monoclinic C12H16Cu3N16O2 [C2/m, No. 12]
functional: r2SCAN+rVV10
mh* along a: 14 m_e
hole effective mass along [010]: 43 m_e

monoclinic C10H10Cu2O12 [P2_1/c, No. 14]
functional: r2SCAN+rVV10
effective mass of holes at an angle of 23° to [101]: 14 m_e
effective mass of holes at an angle of 10° to [10−1]: 49 m_e

orthorhombic hafnium oxysulfate [Pnma, No. 62]
functional: r2SCAN
hole effective mass along [010]: 0.61 m_e

CuPt-ordered GaAlAs2 [R3m]
functional: r2SCAN
mh (∥ ab): 0.39 m_e
hole effective mass along the c axis: 0.59 m_e